Calculated properties

At the DFT (r2SCAN) level, tetragonal PdAuIn [I4mm] shows an E_hull of 55 meV per atom, an E_coh per atom of 3.66 eV per atom, a DOS(EF) of 0.33 per eV per atom, a Sommerfeld constant without mass enhancement of 2.34 mJ/(mol K²), a density of 13.12 g/cc and a formation enthalpy with spin-orbit coupling of -0.357 eV per atom.
At the DFT (r2SCAN) level, tetragonal RuCu3Zn4 [P4/mmm] shows an E_hull of 34 meV per atom, an E_coh per atom of 3.07 eV per atom, a DOS(EF) of 0.36 per eV per atom, a Sommerfeld constant without mass enhancement of 6.88 mJ/(mol K²) and a density of 9.05 g/cc.
According to DFT (r2SCAN), ZrPd3 [P63/mmc] has an E_hull of 19 meV per atom, an E_coh per atom of 5.32 eV per atom, a DOS(EF) of 0.37 per eV per atom, a Sommerfeld constant without mass enhancement of 3.48 mJ/(mol K²) and a density of 10.64 g/cc.
According to DFT (r2SCAN), trigonal Sc2ZrRu3 [P-3m1] has an E_hull of 1 meV per atom, an E_coh per atom of 6.10 eV per atom, a DOS(EF) of 0.52 per eV per atom, a Sommerfeld constant without mass enhancement of 7.32 mJ/(mol K²) and a density of 8.08 g/cc.
According to PBEsol+DMFT, tetragonal Mn3Co [I4/mmm] has a Sommerfeld coefficient γ of 26.928 mJ/(mol K²).
At the DFT (r2SCAN) level, orthorhombic Rb2O2H2SeCl4 [Cmc2_1] shows a vibrational entropy at 50 K of 67 J/(mol K), a vibrational entropy at 100 K of 162 J/(mol K), a vibrational entropy at 200 K of 296 J/(mol K), a vibrational entropy at 298 K of 384 J/(mol K), a vibrational entropy at 600 K of 551 J/(mol K) and a vibrational entropy at 1000 K of 679 J/(mol K).
At the DFT (r2SCAN) level, tetragonal aluminium orthovanadate (AlVO4) [I-4] shows a CV at 50 K of 21.6 J/(mol K), a CV at 100 K of 45.6 J/(mol K), a CV at 200 K of 81.0 J/(mol K), a CV at 298 K of 102.0 J/(mol K), a CV at 600 K of 131.4 J/(mol K) and a CV at 1000 K of 142.2 J/(mol K).
According to DFT (r2SCAN), Pt3Sn has a relative volume change upon formation from the pure elements of -11.19 %, a ΔfH of -163.84 kJ/mol, a ΔE vs. competing phases of -34.64 kJ/mol, an elastic modulus (E) of 179.100 GPa, a bulk modulus of 221.6 GPa and an isotropic shear modulus G of 65.6 GPa.
At the DFT (r2SCAN) level, ScMnFe4 [F-43m] shows an E_hull of 71 meV per atom, an E_coh per atom of 4.33 eV per atom, a DOS(EF) of 1.28 per eV per atom, a Sommerfeld constant without mass enhancement of 18.18 mJ/(mol K²) and a density of 6.39 g/cc.
According to DFT (r2SCAN), trigonal Y2HfN3 [P-3m1] has an E_hull of 9 meV per atom, an E_coh per atom of 6.80 eV per atom, a DOS(EF) of 0.18 per eV per atom, a Sommerfeld constant without mass enhancement of 2.58 mJ/(mol K²), a density of 8.22 g/cc and a formation enthalpy with spin-orbit coupling of -1.968 eV per atom.
According to r2SCAN, harmonic, at constant volume, orthorhombic CaHf4N6 [Cmcm] has a constant-volume heat capacity at 298 K (r2SCAN, harmonic approximation) of 209 J/(mol K).
At the DFT (r2SCAN) level, monoclinic Ba8NiPdAu2 [P2/m] shows an E_hull of 27 meV per atom, an E_coh per atom of 3.03 eV per atom, a DOS(EF) of 0.55 per eV per atom, a Sommerfeld constant without mass enhancement of 15.5 mJ/(mol K²), a density of 4.96 g/cc and a formation enthalpy with spin-orbit coupling of -0.373 eV per atom.